DFT results

Calculations on n-type carriers in Ag₂CO₃ in P2₁/m with HSE06+SOC yield a maximum PF/τ at 600 K of 13 ×10¹⁰ W/(m K² s) and a maximum PF/τ at 900 K of 23 ×10¹⁰ W/(m K² s).
Calculations on Au₃Cd in I4/mmm with DFT-r2SCAN yield a formation energy of -0.2 eV per atom.